DFT results

[r²SCAN+rVV10] PrCeBr5 (space group P21/m, #11): net magnetic moment excluding Pr 4f moments = 2 μB per formula unit, μ0M excluding Pr 4f moments = 0.11 T